First-principles data

Within AM05, NaLiTlSb (R3m) (remark: doubtful: it relaxed to a cell whose proportions differ from the given one's by over 8%) is found to have a lowest ω_opt(Γ) (< 0 if imaginary) of 77.87 1/cm.

Within DFT (r2SCAN), InAl2 (I4/mmm) is found to have a lowest ω_opt(Γ) (< 0 if imaginary) of 15.00 1/cm.

ScZn2SbO6 (R3) (+3.6% uniaxial strain along [0001], other dimensions held) was studied in DFT (r2SCAN), where its lowest ω_opt(Γ) (< 0 if imaginary) equals 72.77 1/cm, its average ε_∞ equals 4.272, its mean long-wavelength refractive index equals 2.067 and its birefringence (n_e − n_o) equals -0.006.

Within DFT (r2SCAN), Zr4Mo4Al3Ga (Amm2) (+1.2% equibiaxial strain in (001)) is found to have a lowest ω_opt(Γ) (< 0 if imaginary) of 37.13 1/cm.

Nb3AuN (Pm-3m) was studied in DFT-PBEsol, where its lowest ω_opt(Γ) (< 0 if imaginary) equals 114.1 1/cm.

Ga2AlN2P (P3m1) was studied in DFT-PBEsol, where its lowest ω_opt(Γ) (< 0 if imaginary) equals 86.72 1/cm, its ρ_ab (phonon-limited, 300 K) equals 37.36 μΩ cm, its ρ_c (phonon-limited, 300 K) equals 59.38 μΩ cm, its electron-phonon coupling constant λ equals 0.239 and its mean free path of electrons at room temperature equals 16.79 nm.

BeCN2 (I-4m2) (at 5 GPa) was studied in DFT-PBEsol, where its lowest ω_opt(Γ) (< 0 if imaginary) equals 356.2 1/cm.